First-principles data

Interstitial H in Li3Ta2VO6 (Cmcm) was studied in the study of a defect (r²SCAN, against HSE06's band edges), where its defect's formation energy in mid-gap, under the growth that favours it equals 2.27 eV and its formation energy of interstitial H⁺ at the valence-band top, from H2 gas equals 1.51 eV.